SrRuIrO<sub>6</sub> (space group P312)
functional: r2SCAN and HSE06
largest ω<sub>LO</sub> among the polar modes: 687 cm-1

Li<sub>8</sub>Mn<sub>2</sub>Pa<sub>2</sub>O<sub>11</sub> (space group P1)
functional: r2SCAN+U shifted to the HSE06 gap
absorption threshold for vertical transitions at α = 1 μm⁻¹: 2.97 eV
calculated absorption onset relative to the band gap: 0.22 eV
absorption threshold for vertical transitions at α = 10 μm⁻¹: 3.92 eV
absorption coefficient at 589 nm from direct transitions: 0.00 per μm
ideal solar cell efficiency for a 0.5 μm thick absorber with direct absorption only: 3.6 %

Tb<sub>5</sub>Br<sub>8</sub> (space group C2/m)
functional: r2SCAN+rVV10
average QTAIM atomic volume of Tb: 22.2 Å3
average QTAIM atomic volume of Br: 35.3 Å3

orpiment (arsenic(III) sulfide), free carriers (electrons)
functional: HSE06 with spin–orbit coupling
thermopower S with 1e+18 carriers/cm³ at 900 K: -746 μV K⁻¹
thermopower S with 1e+19 carriers/cm³ at 900 K: -548 μV K⁻¹
thermopower S with 1e+20 carriers/cm³ at 900 K: -350 μV K⁻¹
thermopower S with 1e+21 carriers/cm³ at 900 K: -155 μV K⁻¹

Ba<sub>6</sub>PdP (space group C2/m)
functional: r2SCAN+rVV10
cohesive energy per atom: 3.15 eV per atom
ρ<sub>calc</sub>: 3.83 g/cm3

Fm-3m Au(111) on top of P6<sub>3</sub>mc CdBr<sub>2</sub>(0001) [4H polytype]
functional: r2SCAN+rVV10
minimum interfacial distance: 3.21 Å
potential step due to the interface dipole: 0.587 eV

hohmannite (Fe<sub>2</sub>O(SO<sub>4</sub>)<sub>2</sub>·8H<sub>2</sub>O) (space group P-1)
functional: r2SCAN+U+rVV10
Curie–Weiss temperature: -518 K

Rb<sub>3</sub>MoO<sub>4</sub> (space group Pmn2<sub>1</sub>)
functional: r2SCAN+U+rVV10
mean atomic volume: 21 Å³/atom

Sr<sub>2</sub>CaAl (space group P4mm)
functional: MACE-MPA-0 (machine-learned potential)
G<sub>VRH</sub>: 13.79 GPa
VRH Young's modulus: 33.82 GPa
elastic stiffness c11: 41.07 GPa
elastic stiffness c12: 7.68 GPa
elastic stiffness c13: 14.88 GPa
elastic stiffness c33: 28.78 GPa

ordered MoSe<sub>0.5</sub>Te<sub>1.5</sub> (space group Pm), two-dimensional crystal, thickness 1 layer
functional: r2SCAN+rVV10+SOC
remark: doubtful
electron work function: 4.5 eV

lead(IV) sulfide (space group I4/mcm)
functional: r²SCAN
Pb 6s orbital occupancy per atom: 2.0
occupied Pb 6s band center relative to the valence band maximum: -7.96 eV
Pb 6p orbital occupancy per atom: 1.5
S 3p orbital occupancy per atom: 4.4
occupied S 3p band center relative to the valence band maximum: -3.80 eV

Al<sub>2</sub>HfO<sub>5</sub> (space group Cmcm)
functional: r²SCAN
C<sub>11</sub>: 304 GPa
C<sub>12</sub>: 137 GPa
C<sub>13</sub>: 140 GPa
C<sub>22</sub>: 334 GPa
C<sub>23</sub>: 98.7 GPa
C<sub>33</sub>: 235 GPa